First-principles data

Within r2SCAN with HSE06 band edges, interstitial Mg in Mg3SeS2 [Immm] (in the growth that favours it most) (remark: further charges may be stable) is found to have a formation energy with Fermi level at valence band top (charge +2) of -1.54 eV and a formation energy with Fermi level at valence band top (charge +1) of 1.36 eV.
The (100) surface plane of SrTiVO₅ [C2/c] (O termination above O and SrTiVO) was studied in r²SCAN, where its surface energy equals 0.45 J/m2.
Rb₂CuAuO₄ [Amm2] was studied in r²SCAN, where its volume equals 20.7 Å³/atom.
CuSO₄·5H₂O [P1̄] was studied in r2SCAN+rVV10, where its elastic constant (C24) equals 2.8 GPa, its elastic constant (C25) equals -5.5 GPa, its elastic constant (C26) equals 2.2 GPa, its elastic constant (C34) equals -0.5 GPa, its elastic constant (C35) equals -2.8 GPa and its elastic constant (C36) equals -0.2 GPa.
Hf4Cu4Sn2Si2As3P [Fmm2] was studied in SevenNet-0 (machine-learned potential), where its volume equals 17.0 Å³/atom.
Within GGA-PBEsol, the (0001) surface of MgAg4Al2 [R-3m] (6.9 Å film) (remark: doubtful) is found to have a work function of 3.80 eV.
Within r2SCAN + spin-orbit coupling, AcCrO3 [Pm-3m] is found to have an orbital moments (spins along a, Cr) of -0.021 μB.
Sr₃In₂Sn₃ [Cmcm] was studied in r²SCAN, where its states at the Fermi level equals 0.27 per eV per atom.
NaTl₂PaSe₄ [P2/m] was studied in r2SCAN+rVV10, where its formation energy equals -1.14 eV/atom.
Within r²SCAN, Na2TiF6 [P321] is found to have a powder d of 0.01 pm/V, a largest d with pump and harmonic polarised alike of 0.02 pm/V and a Miller ratio of 0.010 pm/V.
ScInAl₂N₄ [P2/m] was studied in TM, where its volume equals 10.1 Å³/atom.
Neutral interstitial arsenic in In₂Ga₃As₄Sb [I4̄m2] (30-atom supercell, elemental reference states) was studied in GGA-PBEsol (remark: doubtful), where its formation energy equals 1.98 eV.
Within r2SCAN shifted to the HSE06 gap, TiPN₃ [C2/c] is found to have a refractive index at 589 nm (at 9° from a) of 3.11, a refractive index at 589 nm (along b) of 3.22 and a refractive index at 589 nm (nearly perpendicular to the ab plane) of 3.51.
Within HSE06 + spin-orbit coupling, electrons in the conduction band of Ca₂PO₃N [Pnma] is found to have a highest power factor over relaxation time (with a coefficient of at least 100 microvolt per K, 300 K) of 3.1 ×10¹⁰ W/(m K² s), a highest power factor over relaxation time (with a coefficient of at least 100 microvolt per K, 600 K) of 9.2 ×10¹⁰ W/(m K² s) and a highest power factor over relaxation time (with a coefficient of at least 100 microvolt per K, 900 K) of 21 ×10¹⁰ W/(m K² s).
TlGaF₆ [R3̄] (+3% (0001) biaxial strain) was studied in GGA-PBEsol, where its electron effective mass equals 0.56 m_e.
Sc₂Te₃ [C2/m] (600 K) was studied in r2SCAN+rVV10, where its median free path (heat carriers) equals 26 nm, its median speed (heat carriers) equals 1.9 km/s and its median lifetime (heat carriers) equals 12 ps.